DFT results

According to DFT-r2SCAN, carbon at the oxygen position in ZrTi<sub>2</sub>PdO (I4/mcm) (sublattice concentration 1/6) has an electronic DOS in a window of about ±0.4 eV centered on the Fermi energy of 0.764 states/eV per atom. According to DFT-PBEsol, CrNi<sub>7</sub> (P4/mmm) has an electronic DOS in a window of about ±0.4 eV centered on the Fermi energy of 1.605 states/eV per atom, a DOS spin polarization near E<sub>F</sub> of -22.60 % and a maximum site-projected spin moment of 0.750 Bohr magnetons. According to DFT-HSE06, the neutral cobalt vacancy in YCo<sub>2</sub>P<sub>2</sub> (P-3m1) (supercell of 30 atoms) has an electronic DOS in a window of about ±0.4 eV centered on the Fermi energy of 0.456 states/eV per atom. According to DFT-HSE06, Ta<sub>6</sub>TiVCo<sub>4</sub> (Amm2) has an electronic DOS in a window of about ±0.4 eV centered on the Fermi energy of 0.657 states/eV per atom and a highest Γ-point phonon frequency of the simulation cell of 330.2 1/cm. At the WC level, Ru<sub>6</sub>Al<sub>4</sub>SiGe (C2/m) (+1% [100] uniaxial strain) shows an electronic DOS in a window of about ±0.4 eV centered on the Fermi energy of 0.573 states/eV per atom. At the DFT-PBEsol level, Sr<sub>3</sub>Al<sub>11</sub> (Immm) shows an electronic DOS in a window of about ±0.4 eV centered on the Fermi energy of 0.391 states/eV per atom. At the DFT-HSE06 level, Ti<sub>8</sub>Mo<sub>2</sub>NiPt (I4/mmm) (+1.5% (100) biaxial strain, out-of-plane dimension fixed) shows an electronic DOS in a window of about ±0.4 eV centered on the Fermi energy of 1.019 states/eV per atom, an E<sub>strained</sub> − E<sub>unstrained</sub> of 7.580 meV atom⁻¹ and a direction-averaged in-plane stress σ<sub>ip</sub> (positive for tension) of 4.920 GPa. At the r2SCAN+SOC level, Ti<sub>2</sub>CN (P3m1) shows an electronic DOS in a window of about ±0.4 eV centered on the Fermi energy of 0.299 states/eV per atom. According to DFT-PBEsol, Sc<sub>7</sub>Pd<sub>2</sub>Te<sub>2</sub> (Imm2) (with the lattice vectors of Sc<sub>7</sub>Ni<sub>2</sub>Te<sub>2</sub>) has an electronic DOS in a window of about ±0.4 eV centered on the Fermi energy of 0.952 states/eV per atom. At the r2SCAN+rVV10 level, CoPt<sub>9</sub>Pd<sub>2</sub> (P4/mmm) (remark: not the ground state) shows an electronic DOS in a window of about ±0.4 eV centered on the Fermi energy of 1.205 states/eV per atom, a DOS spin polarization near E<sub>F</sub> of -10.02 % and a maximum site-projected spin moment of 2.330 Bohr magnetons. According to DFT-HSE06, NbRh3 (Pm-3m) has an electronic DOS in a window of about ±0.4 eV centered on the Fermi energy of 0.395 states/eV per atom. At the DFT-r2SCAN level, LuScNAs (P21/m) (2 + 2 superlattice) shows an electronic DOS in a window of about ±0.4 eV centered on the Fermi energy of 0.180 states/eV per atom.